## Ca2InAlSe5 in Cmc2_1
HSE results
calculated smallest valence-to-conduction band separation at the same k-point: 2.20 eV
calculated SOC-corrected band gap: 2.13 eV

## parabrandtite (Ca2Mn(AsO4)2·2H2O)
HSE results
calculated smallest valence-to-conduction band separation at the same k-point: 4.25 eV

## Cs3PbCd2Br9 in P-3m1
HSE results
calculated smallest valence-to-conduction band separation at the same k-point: 3.15 eV
calculated SOC-corrected band gap: 2.06 eV
calculated lowest direct bandgap including spin-orbit interaction: 2.88 eV

## KAg2SbS3 in P-1, on the r2SCAN structure
G₀W₀@r2SCAN results
calculated smallest valence-to-conduction band separation at the same k-point: 2.86 eV